DFT results

r2SCAN+U run on double perovskite Sr₂NiUO₆ finished: hull distance = 23 meV/atom, ρ = 6.92 g/cc
r2SCAN+rVV10 run on As2 Ca1 Rb2 Zn1 (Ibam, orthorhombic) finished: hull distance = 35 meV/atom, atomisation energy per atom = 2.72 eV/atom, ρ = 3.97 g/cc
r2SCAN+rVV10 run on Rb2 S8 U3 Zn1 (R3m, rhombohedral) finished: hull distance = 93 meV/atom, atomisation energy per atom = 4.84 eV/atom, ρ = 4.50 g/cc, spin-orbit-corrected formation energy per atom = -1.559 eV/atom
r2SCAN meta-GGA run on Cu1 F6 Li1 Tl1 (P3̄1c, trigonal) finished: hull distance = 22 meV/atom, atomisation energy per atom = 3.63 eV/atom, ρ = 5.96 g/cc, spin-orbit-corrected formation energy per atom = -2.193 eV/atom
r2SCAN meta-GGA run on ordered K₁.₅Na₀.₅ZnF₄ (P3̄m1, trigonal) finished: hull distance = 87 meV/atom, atomisation energy per atom = 3.76 eV/atom, ρ = 3.12 g/cc
r2SCAN+rVV10 run on Cs3 Pr2 Sm1 Te6 (C2/m, monoclinic) (remark: 4f levels left out) finished: hull distance = 1 meV/atom, ρ = 5.36 g/cc, spin-orbit-corrected formation energy per atom = -1.672 eV/atom
r2SCAN+rVV10 run on Br6 Cs1 La1 Tl2 (R3, rhombohedral) finished: hull distance = 84 meV/atom, atomisation energy per atom = 3.52 eV/atom, ρ = 4.68 g/cc, spin-orbit-corrected formation energy per atom = -1.620 eV/atom
r2SCAN meta-GGA run on O6 Rb1 Si2 Y1 (C2/c, monoclinic) finished: hull distance = 22 meV/atom, atomisation energy per atom = 6.26 eV/atom, ρ = 4.00 g/cc
r2SCAN+U run on As2 Ba1 Co2 O8 (P1̄, triclinic) finished: hull distance = 72 meV/atom, ρ = 4.97 g/cc
r2SCAN+rVV10 run on Ba2 K1 Se5 U1 (Immm, orthorhombic) finished: hull distance = 61 meV/atom, atomisation energy per atom = 4.59 eV/atom, ρ = 4.92 g/cc, spin-orbit-corrected formation energy per atom = -1.832 eV/atom
r2SCAN meta-GGA run on Na3Ce2PrS6 (C2/m) (remark: 4f levels left out) finished: hull distance = 0.0 meV/atom, ρ = 3.79 g/cc, net magnetic moment excluding Pr 4f moments = 2 μB per formula unit
r2SCAN meta-GGA run on F5 Hg2 Na1 (Cmcm, orthorhombic) finished: hull distance = 48 meV/atom, atomisation energy per atom = 2.70 eV/atom, ρ = 6.05 g/cc, spin-orbit-corrected formation energy per atom = -1.886 eV/atom